Computed values

crystal  space group  method  4d-projected local density of states at the Fermi level per eV per strontium atom  3d-projected local density of states at the Fermi level per eV per manganese atom  4s-projected local density of states at the Fermi level per eV per germanium atom  4p-projected local density of states at the Fermi level per eV per germanium atom  2p-projected local density of states at the Fermi level per eV per oxygen atom
Sr4Mn3Ge3O15  #176  r2SCAN+U  0.007  0.55  0.002  0.015  0.11